Computed values

## B3N2As (I-4m2), -1% uniaxial strain along [100]
PBEsol results
min. optical phonon freq. at Γ (imag. as negative): 254.6 1/cm
average lattice thermal conductivity at 300 K: 123.5 W m-1 K-1
κ_ph(300 K) perpendicular to the c axis: 152.4 W m-1 K-1
lattice thermal conductivity (κ_xx + κ_yy + κ_zz)/3 at 300 K with one isotope per element: 128.2 W m-1 K-1

## Al2AsSb (P-4m2), +2.4% uniaxial strain along [001]
PBEsol results
min. optical phonon freq. at Γ (imag. as negative): 74.98 1/cm
average lattice thermal conductivity at 300 K: 35.55 W m-1 K-1
κ_ph(300 K) perpendicular to the c axis: 37.15 W m-1 K-1
c-axis κ_lat at 300 K: 32.35 W m-1 K-1
lattice thermal conductivity (κ_xx + κ_yy + κ_zz)/3 at 300 K with one isotope per element: 36.16 W m-1 K-1

## rhombohedral AlZr₃Hf₂ (R32)
PET-OMat-S (machine-learned potential) results
min. optical phonon freq. at Γ (imag. as negative): 71.17 1/cm

## AlB2-type TiB2 (P6/mmm), +2.4% uniaxial strain along [1-100], other dimensions held
PET-MAD-S 1.6 (machine-learned potential) results
min. optical phonon freq. at Γ (imag. as negative): 463.2 1/cm

## hexagonal PdIn (P6̄m2)
PBEsol results
min. optical phonon freq. at Γ (imag. as negative): 120.5 1/cm

## tetragonal HfTi₂CN₂ (I4/mmm)
MACE-MPA-0 (machine-learned potential) results
min. optical phonon freq. at Γ (imag. as negative): 167.8 1/cm

## half-Heusler NiHfSi, at 4 GPa
PBE results
min. optical phonon freq. at Γ (imag. as negative): 245.3 1/cm

## zinc blende Si₀.₅Ge₀.₅, +0.8% biaxial strain in the (110) plane
PET-MAD-S 1.6 (machine-learned potential) results
min. optical phonon freq. at Γ (imag. as negative): 404.0 1/cm

## hexagonal Al₅Cr (P6₃22)
MACE-MPA-0 (machine-learned potential) results
min. optical phonon freq. at Γ (imag. as negative): 120.2 1/cm

## alpha-tin, +2% uniaxial strain along [111]
r2SCAN results
min. optical phonon freq. at Γ (imag. as negative): 184.3 1/cm

## CuAl5 (P2/m)
EAM (force field) results
min. optical phonon freq. at Γ (imag. as negative): 98.08 1/cm

## alpha-titanium, +0.75% uniaxial strain along [0001]
EAM (force field) results
min. optical phonon freq. at Γ (imag. as negative): 144.4 1/cm